Calculated properties

r2SCAN predicts that the sodium silver antimonide NaAgSb (#216) has a lowest principal plasma energy of 5.16 eV, a fraction of incident solar radiation absorbed by a flat surface of 41 %, a localised surface plasmon Q factor (−ε1/ε2) for 633 nm light of 1.63, a R(633 nm) of 64 %, a visible light transmission (VLT) at 10 nm film thickness of 83 % and a reflectance contrast between polarisations at 633 nm of 0 points.

PBEsol predicts that Zr₃P₂Te (#166) (wavelength: 633, thickness: 10) has a lowest principal plasma energy of 2.97 eV, an intermediate-to-maximum principal plasma frequency ratio of 1, a R(633 nm) of 58 %, a localised surface plasmon Q factor (−ε1/ε2) for 633 nm light of 0.36, a lightness index L* of 75 and a CIE a* of 5.

r2SCAN predicts that the cadmium tantalum sulfide CdTaS₂ (#194) has a lowest principal plasma energy of 2.45 eV, a fraction of incident solar radiation absorbed by a flat surface of 55 % and a visible light transmission (VLT) at 200 nm film thickness of 3 %.

PBEsol gives the thorium technetium carbide ThTc₃C (#221) (wavelength: 633, thickness: 10) a lowest principal plasma energy of 5.78 eV, a R(633 nm) of 43 %, a localised surface plasmon Q factor (−ε1/ε2) for 633 nm light of 0.00, a lightness index L* of 73, a CIE a* of -2 and a yellowness (b*) of -2.

PBE predicts that SrInAl (Pnma) (wavelength: 300, thickness: 10) has a lowest principal plasma energy of 2.41 eV, a R(300 nm) of 63 %, a localised surface plasmon Q factor (−ε1/ε2) for 300 nm light of 1.17, a lightness index L* of 84, a CIE a* of 2 and a yellowness (b*) of -3.

PBEsol gives the Mg-Rh-Ir compound MgRh₄Ir₄ (#139) (wavelength: 633, thickness: 10) a lowest principal plasma energy of 3.30 eV, an intermediate-to-maximum principal plasma frequency ratio of 0.77, a R(633 nm) of 75 %, a localised surface plasmon Q factor (−ε1/ε2) for 633 nm light of 0.68, a lightness index L* of 88 and a CIE a* of 1.

PBEsol gives the Ca-In-Sn compound CaInSn₂ (#123) (wavelength: 633, thickness: 10) a lowest principal plasma energy of 6.86 eV, a R(633 nm) of 79 %, a localised surface plasmon Q factor (−ε1/ε2) for 633 nm light of 1.28, a lightness index L* of 90, a CIE a* of 0.00 and a yellowness (b*) of 1.

r2SCAN+rVV10 gives the actinium magnesium telluride Ac₂MgTe₇ (#65) a lowest principal plasma energy of 0.45 eV, a fraction of incident solar radiation absorbed by a flat surface of 46 %, a localised surface plasmon Q factor (−ε1/ε2) for 555 nm light of 0.46, a R(555 nm) of 61 % and a reflectance contrast between polarisations at 555 nm of 55 points.

PBEsol predicts that the Ti-Ag-Al compound Ti₂Ag₂Al (#139) (wavelength: 300, thickness: 10) has a lowest principal plasma energy of 2.97 eV, an intermediate-to-maximum principal plasma frequency ratio of 1, a R(300 nm) of 44 %, a localised surface plasmon Q factor (−ε1/ε2) for 300 nm light of 0.10, a lightness index L* of 81 and a CIE a* of -1.

PBEsol predicts that the Mg-Pd-Zn compound MgPdZn (#129) (wavelength: 800, thickness: 10) has a lowest principal plasma energy of 6.46 eV, an intermediate-to-maximum principal plasma frequency ratio of 1, a R(800 nm) of 86 %, a localised surface plasmon Q factor (−ε1/ε2) for 800 nm light of 2.03, a lightness index L* of 92 and a CIE a* of -2.

PBEsol gives the Na-In-Sn compound Na₂InSn (#47) (wavelength: 633, thickness: 10) a lowest principal plasma energy of 5.42 eV, a R(633 nm) of 71 %, a localised surface plasmon Q factor (−ε1/ε2) for 633 nm light of 3.91, a lightness index L* of 90, a CIE a* of -10 and a yellowness (b*) of 13.

r2SCAN predicts that the barium tantalum oxide Ba₂TaO₄ (#139) has a lowest principal plasma energy of 2.44 eV and a fraction of incident solar radiation absorbed by a flat surface of 56 %.

r2SCAN+rVV10 predicts that Y₂PBr₂ (#166) has a lowest principal plasma energy of 0.31 eV, a fraction of incident solar radiation absorbed by a flat surface of 61 %, a localised surface plasmon Q factor (−ε1/ε2) for 1064 nm light of 1.79, a R(1064 nm) of 65 %, a visible light transmission (VLT) at 10 nm film thickness of 75 % and a reflectance contrast between polarisations at 1064 nm of 64 points.

r2SCAN gives RaAc₂Te₃S₃ (#59) (wavelength: 1064, thickness: 10) a lowest principal plasma energy of 0.11 eV, an intermediate-to-maximum principal plasma frequency ratio of 0.96, a photon-energy span of the optically clear window above the lowest-lying plasmon mode of 0.38 eV, a R(1064 nm) of 70 %, a localised surface plasmon Q factor (−ε1/ε2) for 1064 nm light of 6.51 and a lightness index L* of 79.

r2SCAN predicts that the sodium antimonide NaSb (#123) has a lowest principal plasma energy of 2.87 eV, a fraction of incident solar radiation absorbed by a flat surface of 28 %, a localised surface plasmon Q factor (−ε1/ε2) for 555 nm light of 9.30, a R(555 nm) of 70 % and a reflectance contrast between polarisations at 555 nm of 77 points.

r2SCAN predicts that Na7CdBC57 (P1) has a lowest principal plasma energy of 0.68 eV and an intermediate-to-maximum principal plasma frequency ratio of 0.90.